formula & functional & remark & result \\
\hline
P4/mmm Sr2Nb5O9(001) on P63/mmc Ti(0001) & r2SCAN+rVV10 & - & work of separation per unit area 2.97 J/m^2; shortest film–substrate distance 2.01 Å; work function difference (film minus the substrate) -1.50 eV \\
SrPd$_{5}$(10$\bar{1}$0)/Sr$_{2}$ZnN$_{2}$(110) & r2SCAN+rVV10 & this method failed a lab check: work of separation & work of separation per unit area 2.19 J/m^2 \\
Cmce P(010) on P42/mnm MgTa2O6(101) & r2SCAN+rVV10 & - & work of separation per unit area 0.29 J/m^2; shortest film–substrate distance 2.83 Å; dipole potential step across the interface -0.28 eV \\
P63/mmc AlTi4N3(0001) on P-3m1 Ge2Sb2Te5(0001) & r2SCAN+rVV10 & this method failed a lab check: work of separation & work of separation per unit area 1.97 J/m^2 \\
Pd(100)/Bi$_{2}$GeO$_{5}$(100), coincidence cell 2 & r2SCAN+rVV10 & this method failed a lab check: work of separation & work of separation per unit area 1.57 J/m^2 \\
RbMnF$_{3}$(100)/AlAs(100), coincidence cell 2 & r2SCAN+rVV10 & - & work of separation per unit area 1.12 J/m^2; shortest film–substrate distance 1.78 Å; dipole potential step across the interface -1.95 eV \\
Hf$_{3}$Ge$_{2}$(100)/Au(110), coincidence cell 3 & r2SCAN+rVV10 & - & work of separation per unit area 3.82 J/m^2; shortest film–substrate distance 2.58 Å; work function difference (film minus the substrate) -1.64 eV \\
PtCoO$_{2}$(11$\bar{2}$0)/Ca$_{2}$Ge(100) & r2SCAN+rVV10 & this method failed a lab check: work of separation & work of separation per unit area 2.61 J/m^2 \\
Ti(10$\bar{1}$0)/PdCoO$_{2}$(01$\bar{1}$2) & r2SCAN+rVV10 & - & work of separation per unit area 5.59 J/m^2; shortest film–substrate distance 1.93 Å; work function difference (film minus the substrate) -1.06 eV \\
Pa-3 PtP2(100) on P63/mmc WSe2(0001) & r2SCAN+rVV10 & - & work of separation per unit area 0.357 J/m^2; shortest film–substrate distance 3.23 Å; dipole potential step across the interface 0.366 eV \\
VIr$_{3}$(111)/Er(0001) & r2SCAN+rVV10 & - & work of separation per unit area 4.44 J/m^2; shortest film–substrate distance 2.65 Å; work function difference (film minus the substrate) 2.04 eV \\
bcc W(110)/CuAu$_{3}$(110) & r2SCAN+rVV10 & - & work of separation per unit area 3.94 J/m^2; shortest film–substrate distance 2.62 Å; work function difference (film minus the substrate) -0.321 eV \\
tetragonal YSi$_{2}$(001)/ZrSi$_{2}$(010) & r2SCAN+rVV10 & - & work of separation per unit area 2.88 J/m^2; shortest film–substrate distance 2.30 Å \\
TiN(100)/NdSF(001) & r2SCAN+rVV10 & this method failed a lab check: work of separation & work of separation per unit area 0.68 J/m^2 \\
P42/mnm Bi2MgO6(100) on P213 RuSi(100) & r2SCAN+rVV10 & - & work of separation per unit area 3.94 J/m^2; shortest film–substrate distance 1.62 Å \\
Al3Sc(111) on Ga-ended Ti2GaC(0001) (211 MAX structure) & r2SCAN+rVV10 & - & interface separation energy 2.43 J/m^2; work of adhesion (lesser of the work of separation and twice the metal surface energy) 2.43 J/m^2; contact angle (CA) 51.8 °; interfacial separation 2.29 Å \\
FePt(100)/Y$_{2}$Si$_{2}$O$_{7}$(110) & r2SCAN+rVV10 & this method failed a lab check: work of separation & work of separation per unit area 1.05 J/m^2 \\
Cu(001) on Sc-ended ScB2(11−21) (aluminium diboride structure) & r2SCAN+rVV10 & - & interface separation energy 3.14 J/m^2; work of adhesion (lesser of the work of separation and twice the metal surface energy) 3.14 J/m^2; contact angle (CA) 56 °; interfacial separation 1.29 Å \\
TiTe$_{2}$(0001)/ZnPdF$_{6}$(0001) & r2SCAN+rVV10 & this method failed a lab check: work of separation & work of separation per unit area 0.594 J/m^2 \\
F-43m ZnSe(100) on R-3m CaCN2(01-12) & r2SCAN+rVV10 & - & work of separation per unit area 0.708 J/m^2; shortest film–substrate distance 2.08 Å; dipole potential step across the interface 1.55 eV \\
CoSi(110)/BP(110) & r2SCAN+rVV10 & this method failed a lab check: work of separation & work of separation per unit area 2.43 J/m^2 \\
Tc(0001)/YFeO$_{3}$(110) & r2SCAN+rVV10 & this method failed a lab check: work of separation & work of separation per unit area 1.64 J/m^2 \\
R-3m RbSmO2(10-14) on I-42d CuGaS2(110) & r2SCAN+rVV10 & - & work of separation per unit area 0.786 J/m^2; shortest film–substrate distance 1.82 Å; dipole potential step across the interface -2.31 eV \\
ZnAl$_{2}$Te$_{4}$(100)/BaSnO$_{3}$(110), coincidence cell 3 & r2SCAN+rVV10 & - & work of separation per unit area 0.501 J/m^2; shortest film–substrate distance 1.73 Å; dipole potential step across the interface 0.0200 eV \\